Crystal & Space group & Theory & Remark & Result \\
\hline
GeF4 & C2/c & HSE06+D3 & - & conventional cell volume (20 atoms) 313.2 Å³; volume per atom 15.66 Å³ \\
trigonal HgSe2Zn & P3m1, trigonal & DFT-LDA & - & conventional cell volume (4 atoms) 99.34 Å³; volume per atom 24.83 Å³ \\
cubic Ba2HgIn & Fm-3m, cubic & SCAN+rVV10 & - & conventional cell volume (Z = 4) 579.2 Å³; volume per atom 36.20 Å³ \\
cubic Fe4GaIn3Ir8 & Pm-3m, cubic & MACE-MPA-0 (machine-learned potential) & - & conventional cell volume (16 atoms) 243.5 Å³ \\
trigonal Se2V & P-3m1, trigonal & DFT-LDA & not the ground state & conventional cell volume 54.46 Å³; number of formula units Z 1 \\
orthorhombic As2GeZn & Pna21, orthorhombic & PET-OMat-S+D3(BJ) (machine-learned potential) & - & conventional cell volume (Z = 4) 361.7 Å³ \\
GaNTi2 MAX phase & - & OFR2 & - & conventional cell volume (Z = 2) 101.8 Å³ \\
CaSb2Br2 & R-3m & rev-vdW-DF2 & - & conventional cell volume (hexagonal axes) 513.9 Å³; number of formula units Z 3 \\
monoclinic Mg4O5Zn & C2/m, monoclinic & vdW-DF3-opt2 & - & conventional cell volume 190.2 Å³; number of atoms in the cell 20 \\
Pd9InSb2 & P-3m1 & HSE & - & conventional cell volume (12 atoms) 192.2 Å³ \\
cubic Cr & Pm-3n, cubic & MACE-MPA-0 (machine-learned potential) & - & conventional cell volume (8 atoms) 94.88 Å³ \\
HoCuO3 & Pbcm & r²SCAN & - & conventional cell volume (20 atoms) 237.0 Å³; volume per atom 11.85 Å³ \\
YPtSn2 & P4/mmm & GGA-PBEsol & - & conventional cell volume (4 atoms) 84.82 Å³ \\
Cr4AlPbC2 & P-6m2 & GGA-PBEsol & - & conventional cell volume (8 atoms) 96.43 Å³ \\
tetragonal GaKPbS4 & I-4, tetragonal & SCAN & - & conventional cell volume 411.1 Å³; number of formula units Z 2 \\
orthorhombic CaMg2S3 & Immm, orthorhombic & r²SCAN & - & conventional cell volume (Z = 2) 233.9 Å³ \\
orthorhombic Cl4CuRh & Imma, orthorhombic & r²SCAN & - & conventional cell volume (24 atoms) 516.7 Å³ \\
Hf2ZrCr3N6 & P-62m & DFT-LDA & - & conventional cell volume (12 atoms) 115.5 Å³ \\
monoclinic CdClIO2PbSr & Cm, monoclinic & MACE-MPA-0 (machine-learned potential) & - & conventional cell volume 358.8 Å³; number of atoms in the cell 14 \\
hexagonal B8LuTa3 & P6/mmm, hexagonal & r²SCAN & - & conventional cell volume 113.2 Å³; number of formula units Z 1 \\
tetragonal HfPd & P4/nmm, tetragonal & PET-OMat-S (machine-learned potential) & - & conventional cell volume (Z = 2) 73.79 Å³ \\
HfPd2Cu & I4/mmm & rev-vdW-DF2 & - & conventional cell volume 122.2 Å³; number of atoms in the cell 8 \\
AlTi2O5 & Cmcm & r2SCAN+rVV10 & - & conventional cell volume 344.3 Å³; number of formula units Z 4 \\
triclinic As4Mo2P4ReW & P1, triclinic & GGA-PBEsol & - & conventional cell volume 186.3 Å³; number of atoms in the cell 12; volume per atom 15.53 Å³ \\
monoclinic BiBr5Ca4 & C2/m, monoclinic & r2SCAN+rVV10 & - & conventional cell volume 660.6 Å³; number of atoms in the cell 20; volume per atom 33.03 Å³ \\
Li3Sb5O13 & P1 & r²SCAN & - & conventional cell volume 273.4 Å³; number of atoms in the cell 21 \\
orthorhombic CrFeNb & Imma, orthorhombic & r²SCAN & - & conventional cell volume (Z = 4) 164.2 Å³ \\
monoclinic Ba2LaNbO6 & P21/c, monoclinic & r²SCAN & - & conventional cell volume (Z = 2) 323.8 Å³ \\
trigonal B2In5N8Sc & P3m1, trigonal & HSE & - & conventional cell volume 210.1 Å³; number of formula units Z 1 \\
tetragonal Ge2Rh2U & P4/nmm, tetragonal & r²SCAN & not the ground state; doubtful & conventional cell volume (Z = 2) 177.0 Å³; volume per atom 17.70 Å³ \\
tetragonal CrIr2Ru & P4/mmm, tetragonal & r²SCAN & doubtful & conventional cell volume 55.05 Å³; number of formula units Z 1 \\
C2H7N11 & P-1 & r2SCAN+rVV10 & - & conventional cell volume (80 atoms) 760.8 Å³; volume per atom 9.510 Å³ \\